Computed values

| compound | space group | system | theory | remark | formation energy with Fermi level in mid gap [eV] |
|---|---|---|---|---|---|
| zinc-blende ZnSe | F-43m, cubic | point defect Hf_Zn, under the most favorable growth conditions for the defect | r2SCAN with HSE06 band edges | further charges may be stable | 1.32 |
| Ba3ZnNb2O9 | P-3m1 | K on Ba's site, site 2d at 1/3 2/3 0.34, in the growth that favours it most | r2SCAN with HSE06 band edges | - | 0.00 |
| K4BeP2 | R-3m | interstitial P, in the growth that favours it most | r2SCAN+rVV10 with HSE06 band edges | further charges may be stable | 0.79 |
| CaH2P2O7 | C2/c, monoclinic | point defect Mg_Ca, under the most favorable growth conditions for the defect | r2SCAN with HSE06 band edges | - | 0.38 |
| Sb2TeS2 | R3m, rhombohedral | point defect v_Te, under the most favorable growth conditions for the defect | r2SCAN+rVV10 with HSE06 band edges | further charges may be stable | 0.42 |
| LaY3O6 | C2 | Zr on La's site, site 2a at 0 0 0, in the growth that favours it most | r2SCAN with HSE06 band edges | further charges may be stable | -1.45 |
| Ag2Al2SeS3 | C2, monoclinic | point defect v_S, growth environment most conducive to this defect, lattice site 4c (0.25, 0.27, 0.7) | r2SCAN with HSE06 band edges | - | 1.96 |
| normal spinel MgIn2S4 | - | point defect In_i, under the most favorable growth conditions for the defect | r2SCAN with HSE06 band edges | further charges may be stable | 1.14 |
| stannite Cu2HgGeS4 | I-42m, tetragonal | point defect Mg_Cu, under the most favorable growth conditions for the defect | r2SCAN with HSE06 band edges | further charges may be stable | 0.47 |
| alpha-V2O5 | - | point defect Co_V, under the most favorable growth conditions for the defect | r2SCAN+rVV10 with HSE06 band edges | further charges may be stable | 2.73 |
| α-Ga4GeO8 | C2/m | Mg on Ga's site, site 4i at 0.24 0 0.64, in the growth that favours it most | r2SCAN with HSE06 band edges | further charges may be stable | 0.99 |
| Li2GeF6 | P42/mnm, tetragonal | point defect H_i, under the most favorable growth conditions for the defect | r2SCAN with HSE06 band edges | - | 1.24 |
| LaHPo | P-6m2 | Ca on La's site, in the growth that favours it most | r2SCAN with HSE06 band edges | further charges may be stable | 1.63 |
| AgInTeS | Cc | Sr on Ag's site, in the growth that favours it most | r2SCAN+rVV10 with HSE06 band edges | - | 1.20 |
| double perovskite Ba2DySbO6 | - | point defect Si_Sb, under the most favorable growth conditions for the defect | r2SCAN with HSE06 band edges | further charges may be stable | 1.64 |
| Ca4TiN4 | P-1 | interstitial Ca, in the growth that favours it most | r2SCAN with HSE06 band edges | - | 1.85 |